Calculated properties

crystal & space group & theory & heat of formation [eV atom⁻¹] \\
\hline
titanium tungsten carbide TiW$_{2}$C$_{2}$ & Immm & optB86b-vdW & -0.4 \\